Computed values

tetragonal Fe3Ir in P4/mmm / DFT-r2SCAN / optical reflectivity R at 450 nm: 53 % / optical reflectivity R at 550 nm: 55 % / optical reflectivity R at 633 nm: 54 % / optical reflectivity R at 650 nm: 55 %
Hf2NiN in Cmcm / DFT-r2SCAN / per-atom electron population of the occupied Hf(5d) states: 2.8 / Hf 5d-band center vs. EF (occupied states): -3.36 eV / per-atom electron population of the occupied Ni(3d) states: 8.8 / Ni 3d-band center vs. EF (occupied states): -2.71 eV / per-atom electron population of the occupied N(2p) states: 4.1 / N 2p-band center vs. EF (occupied states): -5.56 eV
hexagonal Ca4ZnSi7 in P-6m2, spin-orbit: if heavy / linear response in r2SCAN / total EPC strength: 1.28
TiS2 in I4/m / DFT-r2SCAN / calculated energy gap: 0.5 eV [expt.: TiS2 (P-3m1): band gap 0.2 eV (approximate, degenerate semiconductor)]